a-Hf₀.₃₈Zr₀.₂₉La₀.₂₁Mg₀.₁₂O₀.₈₈₈N₀.₅₉₂
functional: r²SCAN+rVV10
remark: a learned potential made the glass
harmonic specific heat at 500 K: 0.375 J/g·K
harmonic specific heat at 600 K: 0.387 J/g·K

GeH₃BCl₅PPb in P2₁/m, P = 1 GPa
functional: r²SCAN+rVV10
remark: doubtful
hole eff. mass (directional harmonic avg.): 2.610 mₑ

Th₁₁Fe₁₂C₁₈ in I4̄3m
functional: r²SCAN
maximum on-site magnetic moment: 1.99 μ_B
saturation magnetization: 0.00 T
magnitude of the spin polarisation of the Fermi-level density of states: 0.00 %
energy by which FM order is favored over the best competing order: -64 meV per magnetic atom

CaSn₂Br₆ in C2/m, isolated sheet, number of layers: 3
functional: HSE
E_vac − E_VBM: 7.02 eV

Rb₃Ca₂Cl₂F₅ in I4/mmm
functional: HSE
calculated band gap: 6.94 eV

cobalt aluminide (110) on Nb₃Te(110)
functional: r²SCAN+rVV10
separation work: 3.95 J/m²
shortest interatomic distance across the interface: 2.27 Å
Φ(CoAl) − Φ(Nb₃Te): 1.38 eV

CdZnTe₂(100) [zincblende (110)] on CaPdF₆(011̄2)
functional: r²SCAN+rVV10
separation work: 0.65 J/m²
shortest interatomic distance across the interface: 1.98 Å
interfacial dipole: -1.38 eV

ZrRhPtAu in Pmmm
functional: r²SCAN
plasma energy: 2.51 eV
root mean square (RMS) electron velocity on the Fermi surface: 6.47 ×10⁵ m/s
ρλ: 57.7 ×10⁻¹⁶ Ω m²
smallest intraband plasma frequency: 2.30 eV
ħω_p (max): 2.76 eV
ρ × λ (best axis): 46.4 ×10⁻¹⁶ Ω m²

AgInAlSe4 in I-4
functional: r²SCAN+rVV10
mean Bader atomic volume of silver: 22.3 Å^3
mean Bader atomic volume of indium: 20.8 Å^3
mean Bader atomic volume of aluminum: 6.5 Å^3
mean Bader atomic volume of selenium: 33.3 Å^3

Ca₂ScZrBi₄ in P2/m
functional: r²SCAN+rVV10
electronic DOS at the Fermi energy: 0.26 per eV per atom

VFeZn in P3m1
functional: r²SCAN
saturation magnetization: 0.33 T
DOS spin polarization at E_F: 64 %

Fe₂WCSn in P4/mmm
functional: mBEEF
electronic DOS in a window of about ±0.2 eV centered on the Fermi energy: 0.557 states/eV per atom
DOS spin polarization near E_F: -61.36 %
maximum spin magnetic moment on a single atom: 2.156 μ_B